DFT results

Calculations on the point defect Ho_Ca in CaLaGa3S7 in P2_1, monoclinic with r2SCAN with HSE06 band edges yield a photoluminescence linewidth at 300 K for recombination of a valence-band hole with the defect in charge state -1 of 0.56 eV.
Calculations on Ge on As's site in LiAsSe2 in Cc with r2SCAN with HSE06 band edges yield an emission bandwidth at 300 K for electron capture by a center of charge 0 of 0.27 eV.
With r2SCAN+rVV10 with HSE06 band edges, we obtain for the point defect V_Se in K2AgAs3Se6 in P2_1/c, monoclinic (on the 4e position, fractional coordinates 0.09, 0.22, 0.06) (remark: further charges may be stable) an emission bandwidth at 300 K for electron capture by a center of charge +1 of 0.38 eV.
With r2SCAN with HSE06 band edges, we obtain for C on P's site in BaSi7P10 in P1 (site 1a at 0.35 0.43 0.25) an emission bandwidth at 300 K for electron capture by a center of charge 0 of 0.26 eV.
With r2SCAN with HSE06 band edges, we obtain for the point defect V_O in Sr2BiScO6 in P2_1/c, monoclinic (on the 4e position, fractional coordinates 0.25, 0.71, 0.04) (remark: further charges may be stable) a photoluminescence linewidth at 300 K for recombination of a valence-band hole with the defect in charge state +1 of 0.60 eV.
Calculations on the point defect Ti_Ca in Ca2TiO4 in Pnma, orthorhombic (at (0, 0, 0), Wyckoff 4a) with r2SCAN with HSE06 band edges (remark: further charges may be stable) yield a photoluminescence linewidth at 300 K for recombination of a valence-band hole with the defect in charge state +1 of 0.66 eV.
With r2SCAN with HSE06 band edges, we obtain for the point defect C_O in xenotime yttrium(III) phosphate (remark: further charges may be stable) a photoluminescence linewidth at 300 K for recombination of a valence-band hole with the defect in charge state -1 of 0.73 eV.
With r2SCAN with HSE06 band edges, we obtain for the point defect F_S in magnesium monosulfide in R3m, rhombohedral (at (0, 0, 0.53), Wyckoff 3a) a photoluminescence linewidth at 300 K for recombination of a valence-band hole with the defect in charge state 0 of 0.61 eV.
With r2SCAN with HSE06 band edges, we obtain for the point defect Ni_Ga in wurtzite gallium mononitride (remark: further charges may be stable) a photoluminescence linewidth at 300 K for recombination of a valence-band hole with the defect in charge state -1 of 0.42 eV.
Calculations on the point defect Si_B in BaZn(BO3)F in P-6, hexagonal with r2SCAN with HSE06 band edges yield a photoluminescence linewidth at 300 K for recombination of a valence-band hole with the defect in charge state 0 of 0.87 eV.
Calculations on the point defect Ge_Hf in Hf3GeO8 in P-43m, cubic with r2SCAN with HSE06 band edges yield a photoluminescence linewidth at 300 K for recombination of a valence-band hole with the defect in charge state -2 of 0.69 eV.
With r2SCAN with HSE06 band edges, we obtain for the point defect Li_Mg in beta-magnesium molybdate (4g site at (0, 0.18, 0)) an emission bandwidth at 300 K for electron capture by a center of charge 0 of 0.77 eV.